Calculated properties

[r²SCAN] SrNiPdSi₂ (space group I4̄m2): EFG Vzz (Si) = 2.62 ×10²¹ V/m², EFG asymmetry (Si) = 0.19